Simulation summary

With r2SCAN+rVV10 shifted to the HSE06 gap, we obtain for C18H16N2O (P-1, triclinic) a direct-transition absorption onset at α = 10 × 10⁴ cm⁻¹ of 3.25 eV, an absorption coefficient at 589 nm from direct transitions of 0.00 per μm and a η_max of an ideal 0.5 μm thick solar cell (direct transitions only) of 3.9 %.